Computed values

Crystal & Symmetry & Theory & Result \\
\hline
S₄SnZn₂ & I4̄ & r²SCAN & unit cell volume 313.9 Å³; number of formula units Z 2; volume per atom 22.42 Å³ \\
NiSi₄TiZr₂ & Pm & PBEsol & unit cell volume 121.2 Å³; number of formula units Z 1 \\
Ba2MgH6 & P-3m1 & PBEsol+D3(BJ) & unit cell volume (9 atoms) 118.3 Å³ \\
Cu₃Ni₂Pt₂ & C2/m & r²SCAN & unit cell volume (14 atoms) 174.2 Å³ \\
B₅S₄Se & R3̄m & r²SCAN & unit cell volume (hexagonal axes) 900.0 Å³; number of formula units Z 6 \\
FeMnSnTa & F4̄3m & r2SCAN+rVV10 & unit cell volume 224.2 Å³; number of formula units Z 4 \\
RbCuFeF7 & Cm & r2SCAN+U & unit cell volume 1110 Å³; number of formula units Z 8 \\
TiMoC2 & P4/mmm & r²SCAN & unit cell volume 40.67 Å³; number of formula units Z 1 \\